DFT results

In the lab, Cs1 Eu1 H6 N3 (C2/c) shows a density of 3.68 g/cm³ (distorted perovskite, single crystal, direct density measurement). At the r2SCAN level, Cs1 Eu1 H6 N3 (space group C2/c) shows an E_above_hull of 0.0 meV/atom, an energy of cohesion of 3.40 eV/atom, a N(E<sub>F</sub>) of 0.18 per eV per atom, a γ<sub>band</sub> of 4.6 mJ/(mol K²) and a ρ of 3.64 g cm⁻³. At the PBEsol+DMFT level, Ni5 Sb1 Te2 (space group I4/mmm) shows a Sommerfeld coefficient γ of 18.592 mJ/(mol K²). According to r²SCAN+rVV10, Ag1 Bi2 Cl1 Se3 (space group P2<sub>1</sub>/m) has a vibrational entropy at 50 K of 61.6 J/(mol K), a vibrational entropy at 100 K of 144.2 J/(mol K), a vibrational entropy at 200 K of 252.0 J/(mol K), a vibrational entropy at 298 K of 319.2 J/(mol K), a vibrational entropy at 600 K of 439.6 J/(mol K) and a vibrational entropy at 1000 K of 528.5 J/(mol K). According to PBEsol+DMFT, a (100)-oriented Co1 Sb2 Y1 surface (space group P4/nmm) (slab thickness = 8.5 Å) has a Sommerfeld coefficient γ of 16.016 mJ/(mol K²).